{"formula": "Cs₂LaYSe₄", "sg": "P3̄m1", "xc": "r²SCAN+rVV10", "cell volume V [Å³]": 270.1, "number of atoms in the cell": 8, "volume per atom [Å³]": 33.76}
{"formula": "fluorite-type AuGa₂", "xc": "PET-MAD-S 1.6 (machine-learned potential)", "cell volume V [Å³]": 226.1, "number of atoms in the cell": 12, "volume per atom [Å³]": 18.84}
{"formula": "ordered AlGaS₀.₅Se₂.₅", "sg": "P3̄m1", "xc": "BEEF-vdW", "cell volume V (10 atoms) [Å³]": 233.5}
{"formula": "MgCd₂WO₆", "sg": "C2/m", "xc": "r²SCANh", "cell volume V [Å³]": 228.4, "number of atoms in the cell": 20, "volume per atom [Å³]": 11.42}
{"formula": "MgZnS2", "sg": "Pmc21", "xc": "CHGNet 0.3.0 (machine-learned potential)", "cell volume V [Å³]": 173.3, "number of formula units Z": 2}
{"formula": "ordered W₀.₅Mo₀.₅O₃", "sg": "Amm2", "xc": "PET-OMat-S (machine-learned potential)", "cell volume V [Å³]": 229.8, "number of atoms in the cell": 16}
{"formula": "Rh₂Ni₄AlGe₅", "sg": "I4/mmm", "xc": "PET-OMat-S (machine-learned potential)", "cell volume V [Å³]": 319.3, "number of formula units Z": 2}
{"formula": "Ba3CaIrO6", "sg": "R-3c", "xc": "r²SCAN", "cell volume V (hexagonal axes, Z = 6) [Å³]": 1069, "volume per atom [Å³]": 16.20}
{"formula": "CrGa12", "sg": "Im-3", "xc": "GGA-PBEsol", "cell volume V [Å³]": 418.4, "number of formula units Z": 2}
{"formula": "WHf₄C₅", "sg": "R3m", "xc": "r²SCAN", "cell volume V (hexagonal axes, Z = 3) [Å³]": 451.0}
{"formula": "NaCu₂F₆", "sg": "C2/m", "xc": "r²SCAN", "cell volume V (Z = 2) [Å³]": 221.2, "volume per atom [Å³]": 12.29}
{"formula": "rock-salt InSe", "sg": "Fm-3m", "xc": "GGA-PBEsol", "cell volume V [Å³]": 195.6, "number of atoms in the cell": 8}
{"formula": "GeRe2O6", "sg": "P-31m", "xc": "r²SCANh", "cell volume V [Å³]": 87.48, "number of formula units Z": 1}
{"formula": "AlSb", "xc": "RPBE+D4", "cell volume V [Å³]": 229.2, "number of atoms in the cell": 8}
{"formula": "Hg₃In₂S₆", "sg": "P3m1", "xc": "DFT-LDA", "cell volume V [Å³]": 262.0, "number of atoms in the cell": 11}
{"formula": "Ca3AgCdAs2Te2", "sg": "R3m", "xc": "r²SCAN", "cell volume V (hexagonal axes, 27 atoms) [Å³]": 733.9}